Calculated properties

1. Mn2Al4Si5O18 (space group Cccm), at 600 K: r²SCAN+U a-axis lattice thermal conductivity 2.6 W/(m K), LTC along the b-axis 2.8 W/(m K), lattice part of the thermal conductivity along c 3.5 W/(m K)
2. P$_2$Se (space group P2$_1$/m, monoclinic), at 300 kelvin: r²SCAN+rVV10 a-axis lattice thermal conductivity 4.8 W/(m K), LTC along the b-axis 20 W/(m K), lattice part of the thermal conductivity along c 1.9 W/(m K)
3. CuMnCr4Se8 (space group F-43m), at 300 K: DFT (r2SCAN) (remark: metallic, and in good metals electrons carry most of the heat; the lattice part leaves out scattering by electrons, so may be too high) lattice component of thermal conductivity (κ$_l$) 9.4 W/(m K), isotopically pure lattice thermal conductivity 9.6 W/(m K), phonon thermal conductivity for a grain size of 100 nm 4.4 W/(m K), lattice component of thermal diffusivity 5.0 mm²/s, C$_V$/V 1.87 MJ/(m³ K), heat-capacity-weighted anharmonic linewidth (% of frequency) 0.70
4. BeSnN$_2$ (space group Pna2$_1$, orthorhombic), at 300 kelvin: DFT (r2SCAN) lattice component of thermal conductivity (κ$_l$) 20 W/(m K), isotopically pure lattice thermal conductivity 22 W/(m K), phonon thermal conductivity for a grain size of 100 nm 8.9 W/(m K), lattice component of thermal diffusivity 8.2 mm²/s, C$_V$/V 2.46 MJ/(m³ K), heat-capacity-weighted anharmonic linewidth (% of frequency) 0.56
5. AcBrClF (space group R3m, rhombohedral), at 300 kelvin: r²SCAN+rVV10 lattice component of thermal conductivity (κ$_l$) 2.5 W/(m K), isotopically pure lattice thermal conductivity 2.5 W/(m K), phonon thermal conductivity for a grain size of 100 nm 1.8 W/(m K), lattice component of thermal diffusivity 1.7 mm²/s, C$_V$/V 1.45 MJ/(m³ K), heat-capacity-weighted anharmonic linewidth (% of frequency) 2.5
6. HoPtSb (space group F-43m), at 300 K: DFT (r2SCAN) lattice component of thermal conductivity (κ$_l$) 6.2 W/(m K), isotopically pure lattice thermal conductivity 6.3 W/(m K), phonon thermal conductivity for a grain size of 100 nm 4.2 W/(m K), lattice component of thermal diffusivity 3.6 mm²/s, C$_V$/V 1.72 MJ/(m³ K), heat-capacity-weighted anharmonic linewidth (% of frequency) 0.83
7. Ba2SrUO6 (space group P21/c), at 300 K: DFT (r2SCAN) a-axis lattice thermal conductivity 1.8 W/(m K), LTC along the b-axis 1.6 W/(m K), lattice part of the thermal conductivity along c 1.8 W/(m K)
8. monoclinic Ga2S3 (space group Cc), at 600 K: DFT (r2SCAN) a-axis lattice thermal conductivity 3.6 W/(m K), LTC along the b-axis 2.9 W/(m K), lattice part of the thermal conductivity along c 4.8 W/(m K)
9. antiperovskite Ca$_3$BiN (space group Pm$\bar{3}$m, cubic), at 300 kelvin: DFT (r2SCAN) lattice component of thermal conductivity (κ$_l$) 5.1 W/(m K), isotopically pure lattice thermal conductivity 5.2 W/(m K), phonon thermal conductivity for a grain size of 100 nm 3.8 W/(m K), lattice component of thermal diffusivity 3.1 mm²/s, C$_V$/V 1.63 MJ/(m³ K), heat-capacity-weighted anharmonic linewidth (% of frequency) 2.1
10. Si$_2$Te$_3$ (space group P$\bar{3}$1m, trigonal), at 600 kelvin: r²SCAN+rVV10 lattice component of thermal conductivity (κ$_l$) 1.7 W/(m K), isotopically pure lattice thermal conductivity 1.7 W/(m K), phonon thermal conductivity for a grain size of 100 nm 1.4 W/(m K), lattice component of thermal diffusivity 1.2 mm²/s, C$_V$/V 1.44 MJ/(m³ K), heat-capacity-weighted anharmonic linewidth (% of frequency) 6.9
11. Li2MnSiO4 (space group Pmn21), at 600 K: r²SCAN+U lattice component of thermal conductivity (κ$_l$) 4.7 W/(m K), isotopically pure lattice thermal conductivity 4.7 W/(m K), phonon thermal conductivity for a grain size of 100 nm 3.6 W/(m K), lattice component of thermal diffusivity 1.3 mm²/s, C$_V$/V 3.53 MJ/(m³ K), heat-capacity-weighted anharmonic linewidth (% of frequency) 3.3
12. La$_3$WO$_6$Cl$_3$ (space group P6$_3$/m, hexagonal), at 600 kelvin: DFT (r2SCAN) a-axis lattice thermal conductivity 1.3 W/(m K), LTC along the b-axis 1.3 W/(m K), lattice part of the thermal conductivity along c 2.8 W/(m K)